Calculated properties

Compound & Symmetry & Theory & Result \\
\hline
InGa₅Al₂N₈ & P4̄2m & r2SCAN meta-GGA & unit cell volume (16 atoms) 185.5 Å³ \\
BaSrMg₂ & P4/mmm & MACE-MPA-0 (machine-learned potential) & unit cell volume 154.8 Å³; number of formula units Z 1; volume per atom 38.71 Å³ \\
Ti₄Co₇Ge₆ & Im3̄m & DFT (PBE) & unit cell volume (34 atoms) 449.1 Å³ \\
BaAs₃ & C2/m & HSE06 hybrid DFT & unit cell volume (Z = 4) 445.3 Å³; volume per atom 27.83 Å³ \\